Computed values

BeGa2Se4 in I-4 by r²SCAN+rVV10, without spin-orbit coupling, averaged at 300 K, over all directions -> avg. m$_{h}$* 0.62 m_e